When Rb2LiNi3F12 (space group C2/m) is calculated with PBE+U, the cell volume V is 511.6 Å³ and the number of atoms in the cell is 36.

We ran HSE03 on HgLaScCd (space group F-43m) and found that its cell volume V (Z = 4) is 421.8 Å³.

We ran PET-MAD-S 1.6 (machine-learned potential) on GeYSbS4 (space group I-4m2) and found that its cell volume V is 327.8 Å³ and its number of formula units Z is 2.

We ran MACE-MPA-0 (machine-learned potential) on TiCr5Se6 (space group P-31m) and found that its cell volume V is 227.6 Å³ and its number of formula units Z is 1.

We ran r²SCAN+rVV10 on Sr2Ca3As3 (space group P63/mcm) and found that its cell volume V is 458.6 Å³ and its number of formula units Z is 2.

When NaMgPO4 (space group I-4) is calculated with DFT (r2SCAN), the cell volume V is 196.1 Å³ and the number of atoms in the cell is 14.

We ran PET-OMat-S (machine-learned potential) on RhCo2Al3 (space group P4/mmm) and found that its cell volume V is 73.61 Å³ and its number of atoms in the cell is 6.

We ran r²SCAN+rVV10 on orthorhombic MgSiN2 (space group Pna21) and found that its cell volume V is 169.0 Å³, its number of formula units Z is 4 and its volume per atom is 10.56 Å³.

We ran DFT (r2SCAN) on Lu2HfRe5Al (space group P-3m1) and found that its cell volume V (18 atoms) is 315.5 Å³.

When Ag2CdSnS4 (space group I-42m) is calculated with DFT (LDA), the cell volume V is 373.0 Å³ and the number of atoms in the cell is 16.

We ran DFT (r2SCAN) on antiperovskite Fe3GaC (remark: doubtful) and found that its cell volume V is 55.05 Å³ and its number of formula units Z is 1.

When Tl3VS4 (space group I-43m) is calculated with SCAN0, the cell volume V (16 atoms) is 435.2 Å³.

When MoSeBr (space group F-43m) is calculated with DFT (r2SCAN), the cell volume V is 1073 Å³ and the number of atoms in the cell is 48.

When Y2ScPd (space group P4/mmm) is calculated with DFT (r2SCAN), the cell volume V (Z = 1) is 102.4 Å³ and the volume per atom is 25.61 Å³.

We ran DFT-PBEsol on CdPbSSe (space group R3m) and found that its cell volume V (hexagonal axes) is 374.1 Å³ and its number of atoms in the cell is 12.

When Hf (space group R-3m) is calculated with DFT (r2SCAN), the cell volume V (hexagonal axes, 9 atoms) is 200.8 Å³ and the volume per atom is 22.32 Å³.

We ran DFT (r2SCAN) on Co4Pd (space group C2/m) and found that its cell volume V is 117.7 Å³ and its number of formula units Z is 2.

We ran BEEF-vdW on BaCuO2 (space group Cmmm) and found that its cell volume V is 256.1 Å³, its number of formula units Z is 4 and its volume per atom is 16.00 Å³.

When Sn2GeC (space group I212121) is calculated with PET-OMAD-S (machine-learned potential), the cell volume V is 335.1 Å³ and the number of atoms in the cell is 16.

When LiRhAl2 (space group Fm-3m) is calculated with DFT (r2SCAN), the cell volume V is 215.2 Å³ and the number of formula units Z is 4.

When Y4Ge (space group P21/c) is calculated with DFT (r2SCAN), the cell volume V (80 atoms) is 2379 Å³ and the volume per atom is 29.74 Å³.

We ran PET-OMAD-S (machine-learned potential) on SnPtS4 (space group P2/m) and found that its cell volume V (Z = 1) is 118.6 Å³.

When K2LiCaI5 (space group Cmc21) is calculated with r²SCAN+rVV10, the cell volume V is 1359 Å³ and the number of formula units Z is 4.

When Pd2PtAl2 (space group C2) is calculated with DFT (r2SCAN), the cell volume V (20 atoms) is 304.6 Å³.